DFT-HSE06 predicts that rhombohedral Sn$_3$Ge$_2$SiN$_8$ (space group R3m, no. 160) has a unit cell volume (hexagonal axes) of 465.6 Å³, a number of formula units Z of 3 and a volume per atom of 11.08 Å³.